DFT results

crystal  space group  case  functional  remark  result
InP  -  Se–Be defect pair (SeP–BeIn)  r²SCAN  -  lowest calculated energy vs. the NN pair (charge 0, separation 4.9 Å) 0.16 eV
baddeleyite-type HfO2  -  vacancy–W defect pair (VO–WHf)  r²SCAN  -  lowest calculated energy vs. the NN pair (charge +4, separation 4.87 Å) -0.22 eV; lowest calculated energy vs. the NN pair (charge +4, separation 4.98 Å) -0.21 eV
Ge  -  Sn–As defect pair (SnGe–AsGe)  r²SCAN  -  lowest calculated energy vs. the NN pair (charge +1, separation 4.01 Å) 0.12 eV; lowest calculated energy vs. the NN pair (charge +1, separation 4.71 Å) 0.13 eV; lowest calculated energy vs. the NN pair (charge +1, separation 5.68 Å) 0.12 eV
2H-WS2  #194  Ta–N defect pair (TaW–NS)  r²SCAN  -  lowest calculated energy vs. the NN pair (charge -2, separation 3.96 Å) -0.15 eV; lowest calculated energy vs. the NN pair (charge -2, separation 4.6 Å) -0.45 eV; lowest calculated energy vs. the NN pair (charge -2, separation 5.06 Å) -0.14 eV
4H-SiC  -  vacancy–Ti defect pair (VC–TiSi)  r²SCAN  -  lowest calculated energy vs. the NN pair (charge 0, separation 3.61 Å) 2.12 eV
GaP  -  vacancy–Si defect pair (VGa–SiGa)  r²SCAN  Si_Ga–v_Ga can rearrange into a lower defect  lowest calculated energy vs. the NN pair (charge -2, separation 5.45 Å) 0.31 eV
argutite (GeO2)  -  vacancy–Si defect pair (VGe–SiGe)  r²SCAN  Si_Ge–v_Ge(-4) may not be converged; Si_Ge–v_Ge can rearrange into a lower defect  lowest calculated energy vs. the NN pair (charge -4, separation 4.41 Å) 0.23 eV
bixbyite In2O3  -  Zr–Zr defect pair (ZrIn–ZrIn)  r²SCAN  -  lowest calculated energy vs. the NN pair (charge +2, separation 5.08 Å) 0.00 eV; lowest calculated energy vs. the NN pair (charge +2, separation 5.13 Å) 0.00 eV
β-Si3N4  -  O–Ge defect pair (ON–GeSi)  r²SCAN  -  lowest calculated energy vs. the NN pair (charge +1, separation 3.38 Å) 0.08 eV; lowest calculated energy vs. the NN pair (charge +1, separation 3.91 Å) 0.06 eV
MgO  -  Sc–Li defect pair (ScMg–LiMg)  r²SCAN  -  lowest calculated energy vs. the NN pair (charge 0, separation 4.21 Å) 0.12 eV